Rb2PbHfSe4 (P2/m) | PET-OMat-S (machine-learned potential) | unit cell volume (Z = 1) 249.4 Å³ | volume per atom 31.18 Å³
intermetallic Nb2Ru3In (P4/mmm) | HSE06 | unit cell volume 94.64 Å³ | number of atoms in the cell 6 | volume per atom 15.77 Å³
intermetallic TiAl2 (Cmmm) | EAM (force field) | unit cell volume (Z = 4) 199.3 Å³ | volume per atom 16.61 Å³
intermetallic ScTa2 (Fd-3m) | LDA | unit cell volume 465.3 Å³ | number of atoms in the cell 24
ScSb3Se4Te2 (Cm) | PET-OMat-S+D3(BJ) (machine-learned potential) | unit cell volume 554.2 Å³ | number of formula units Z 2
Sc2RuNi (P4/mmm) | r2SCAN | unit cell volume (Z = 1) 64.04 Å³
B2 CoAl | MEAM (force field) | unit cell volume 23.37 Å³ | number of atoms in the cell 2 | volume per atom 11.69 Å³
CaSc2SnO6 (calcium scandium tin oxide) (R-3) | PBE | unit cell volume (hexagonal axes) 406.5 Å³ | number of atoms in the cell 30 | volume per atom 13.55 Å³
HS2O4Cl3 (P1) | r2SCAN+D4 | unit cell volume 181.0 Å³ | number of formula units Z 1 | volume per atom 18.10 Å³
intermetallic HgScAu (P-62m) | MACE-MPA-0 (machine-learned potential) | unit cell volume (Z = 3) 185.5 Å³ | volume per atom 20.61 Å³
rock-salt LiBr (Fm-3m) | r2SCAN | unit cell volume 164.6 Å³ | number of atoms in the cell 8 | volume per atom 20.58 Å³
SnSiO4 (Cc) | PBE | unit cell volume 431.6 Å³ | number of formula units Z 4 | volume per atom 17.98 Å³
fct FePt | PBEsol (remark: not the ground state; doubtful: the run may have ended in a false, metastable or unconverged electronic or spin state) | unit cell volume 26.81 Å³ | number of atoms in the cell 2
intermetallic Mn2Fe5Co (P3m1) | MEAM (force field) | unit cell volume (8 atoms) 94.29 Å³
Ba2LiO3 (Immm) | r2SCAN | unit cell volume 206.5 Å³ | number of formula units Z 2 | volume per atom 17.21 Å³
LuGaAl2O6 (lutetium gallium aluminum oxide) (R3) | MACE-MPA-0 (machine-learned potential) | unit cell volume (hexagonal axes) 304.3 Å³ | number of formula units Z 3 | volume per atom 10.14 Å³
Bi2Te2ClI (P3m1) | PET-OMAD-S+D3(BJ) (machine-learned potential) | unit cell volume (6 atoms) 193.3 Å³
intermetallic Fe2Rh7Pt2 (P-1) | r2SCAN | unit cell volume 152.2 Å³ | number of formula units Z 1
InVO3 (indium vanadium oxide) (C2) | r2SCAN+U | unit cell volume 938.4 Å³ | number of formula units Z 16
Sr2HgGe (strontium mercury germanide) (Fm-3m) | r2SCAN | unit cell volume (16 atoms) 475.3 Å³
In5PAs4 (I-4m2) | vdW-DF | unit cell volume (20 atoms) 615.4 Å³ | volume per atom 30.77 Å³
HfSiO4 (Cmmm) | PBE | unit cell volume 125.0 Å³ | number of atoms in the cell 12
γ-Nb4N3 (I4/mmm) | r2SCAN | unit cell volume (Z = 2) 166.5 Å³
MgZn6In (P-6m2) | r2SCAN+rVV10 | unit cell volume 130.5 Å³ | number of atoms in the cell 8
AlPSe (C2/m) | r2SCAN+rVV10 | unit cell volume (Z = 4) 284.6 Å³
Sr2FeIrO6 (P21/c) | r2SCAN+U | unit cell volume 243.6 Å³ | number of formula units Z 2
MgZnO2 (R-3m) | r2SCAN | unit cell volume (hexagonal axes, 12 atoms) 114.1 Å³
B2 MgLa (Pm-3m) | PBE | unit cell volume 62.35 Å³ | number of formula units Z 1 | volume per atom 31.17 Å³
Hg3CdSSeTe2 (Amm2) | Stillinger-Weber (force field) | unit cell volume (16 atoms) 479.4 Å³
La2Au4Al3Ge (P-4m2) | r2SCAN | unit cell volume 208.5 Å³ | number of atoms in the cell 10 | volume per atom 20.85 Å³
SiSe2 (C2/c) | MACE-MPA-0 (machine-learned potential) | unit cell volume 1331 Å³ | number of atoms in the cell 48
ZnIn2S4 (zinc indium sulfide) (Cmmm) | PBE | unit cell volume (Z = 2) 304.2 Å³